First-principles data

crystal, symmetry, case, theory, remark, result
CsPaCl14, P1, -, r2SCAN+rVV10, -, calculated minimum direct band gap with spin-orbit coupling 1.76 eV
zirconium silver carbide (Zr3AgC), "Cmcm, no. 63", -, r2SCAN, -, elastic stiffness C11 246 GPa; elastic stiffness C12 91.9 GPa; elastic stiffness C13 83.4 GPa; elastic stiffness C22 166 GPa; elastic stiffness C23 87.6 GPa; elastic stiffness C33 255 GPa
BL LuOBr, -, -, r2SCAN+rVV10, -, ideal work of separation 0.277 J m⁻²; interfacial shear stiffness 20.2 GPa/nm; z_min(upper-layer nuclei) − z_max(lower-layer nuclei) 2.84 Å
α-SrTa2O6 (100) covered by cubic LaPt2 (110), -, -, r2SCAN+rVV10, this method failed a lab check: work of separation, work of separation W_sep 1.75 J m⁻²
monoclinic FeGe, -, at T = 300 K, r2SCAN, -, 50% thermal conductivity accumulation frequency at 100 nm grain size 95 cm^-1; 90% thermal conductivity accumulation frequency at 100 nm grain size 215 cm^-1
Ca5Ge3H, "I4/mcm, no. 140", -, r2SCAN, -, Δa/a_0 in percent at a ΔV/V_0 of 1% 0.30; percentage lattice strain Δc/c at 1% volume dilatation 0.41
Ba6TeSe5, "C2/m, no. 12", at T = 300 K, r2SCAN+rVV10, -, lattice thermal conductivity along the a axis within a single 100 nm grain 3.3 W m-1 K-1; phonon thermal conductivity in the b direction inside one 100 nm grain 2.9 W m-1 K-1; lattice thermal conductivity along the c axis within a single 100 nm grain 3.3 W m-1 K-1
rubidium sodium protactinium selenide (Rb2NaPaSe4), "P2/m, no. 10", -, r2SCAN+rVV10, -, Bader volume averaged over Rb sites 28.9 Å3; Bader volume averaged over Na sites 9.7 Å3; Bader volume averaged over Pa sites 20.5 Å3; Bader volume averaged over Se sites 39.9 Å3
yttrium copper germanide (Y8CuGe5), "I-4, no. 82", -, r2SCAN, -, minimum Y–Cu interatomic distance 2.85 Å; minimum Y–Ge interatomic distance 2.87 Å
strontium gallium nitride (Sr5Ga2N4), "Cmce, no. 64", -, r2SCAN, -, shear modulus 35.1 GPa; tensile modulus 87.3 GPa; lateral contraction ratio ν 0.24; ρ_calc 4.54 g cm⁻³; bulk modulus B 56.6 GPa; A_U 0.11
yttrium cadmium germanide (Y2CdGe2), "P4/mbm, no. 127", mobile electrons, r2SCAN + SOC, "The undoped crystal's own electrons and holes change the coefficient by 10 μV/K or more up to 10²¹ per cm³ at 300 K, up to 10²¹ at 600 K and up to 10²¹ at 900 K, and the second set's often at heavier doping and lower temperature too. Those values, of which some even have their sign reversed, hang on the overlap, and on giving electrons and holes the same relaxation time. r2SCAN can close a real gap. HSE06 gives these bands no gap", thermopower S with 1e+18 carriers/cm³ at 600 K 1 uV/K; thermopower S with 1e+19 carriers/cm³ at 600 K 1 uV/K; thermopower S with 1e+20 carriers/cm³ at 600 K 1 uV/K; thermopower S with 1e+21 carriers/cm³ at 600 K 4 uV/K
lanthanum palladium platinum germanide (La2PdPt3Ge4), "P-4m2, no. 115", -, r2SCAN, -, bulk modulus B_0 133 GPa
Im-3m Fe(110) on P21/c HfO2(10-1), -, -, r2SCAN+rVV10 with HSE06 band edges, this method failed a lab check: a barrier's change between two metals on one substrate, n-type SBH 1.90 eV; p-type SBH 3.77 eV
rhombohedral GST124 (0001) covered by tetragonal niobium phosphide (103), -, -, r2SCAN+rVV10, this method failed a lab check: work of separation, work of separation W_sep 0.55 J m⁻²
InTeBr, P21/c, -, r2SCAN + SOC, -, undoped conductivity σ divided by scattering time τ at 900 K 3.2e-05 ×10¹⁸ per Ω m s
titanium tin oxide (TiSnO4), "I4_1md, no. 109", interstitial Ti, r2SCAN with HSE06 band edges, further charges may be stable, (4+/3+) level relative to the valence band maximum 2.83 eV